| compound | symmetry | system | theory | remark | energy of substitution [eV] |
|---|---|---|---|---|---|
| MgCd2SeTe2 | Imm2 | Al substituting for Cd (next to 2 Se and 2 Te), 1 in 10 | optB88-vdW | doubtful: it includes the strain energy of another functional's geometry | 0.47 |
| ordered Mg₀.₆₂₅Zn₀.₃₇₅O | P2/m, monoclinic | Li atom occupying a Mg lattice site (Li(Mg)) (site 2 of 3), 1-in-10 replacement | LDA | doubtful: it includes the strain energy of another functional's geometry | 3.39 |
| Ca3Pt2Ga9 | C2/m | Mg substituting for Ca (16-fold site), 1 in 6 | r²SCAN | - | 1.86 |
| c-boron arsenide | - | Fe atom occupying a B lattice site (Fe(B)), 1-in-27 replacement | r²SCAN | - | 2.65 |
| ordered ZrS₀.₄Se₁.₆ | P1̄, triclinic | Bi atom occupying a S lattice site (Bi(S)), 1-in-4 replacement | rVV10 | - | 3.12 |
| La2RuPt3P4 | P-4m2 | Sc substituting for La, 1 in 8 | BLYP | doubtful: it includes the strain energy of another functional's geometry | 1.42 |
| K₃ZnF₆ | I4/m, tetragonal | Sr atom occupying a K lattice site (Sr(K)) (8-fold site), 1-in-9 replacement | PBEsol | - | -5.43 |
| Hf₄C₂SbAs | P6̄m2, hexagonal | Ti atom occupying a Hf lattice site (Ti(Hf)) (site 1 of 2), 1-in-16 replacement | PBEsol | - | 0.29 |
| In₅AlSb₆ | P3m1, trigonal | S atom occupying a Sb lattice site (S(Sb)) (site 4 of 6), 1-in-18 replacement | r²SCAN | doubtful | 0.22 |
| TiV5W2 | I4/mmm | Ta substituting for Ti, 1 in 4 | SevenNet-0 (machine-learned potential) | - | -0.03 |
| MgSc3Pt2 | Pmc21 | Hf substituting for Sc (site 1 of 3), 1 in 12 | PET-MAD-S 1.6 (machine-learned potential) | - | 0.38 |
| Chevrel-phase Mo₃Te₄ | - | B atom occupying a Te lattice site (B(Te)) (3-fold site), 1-in-16 replacement | BLYP | doubtful: it includes the strain energy of another functional's geometry | 2.17 |
| TaMo₃Se₈ | P6̄m2, hexagonal | Br atom occupying a Se lattice site (Br(Se)) (site 4 of 4), 1-in-24 replacement | SevenNet-l3i5 (machine-learned potential) | doubtful: it includes the strain energy of another functional's geometry | 0.48 |
| In₇P₂As₄Sb | Cm, monoclinic | Pb atom occupying an In lattice site (Pb(In)) (site 7 of 7), 1-in-21 replacement | PBEsol | doubtful | 1.11 |
| RuIr₂NiAl₄ | P4mm, tetragonal | Pt atom occupying an Ir lattice site (Pt(Ir)) (14-fold site), 1-in-8 replacement | r2SCAN+SOC | - | 0.30 |
| SO3 | P21/c | Br substituting for O (site 1 of 3), 1 in 24 | rVV10 | - | 2.15 |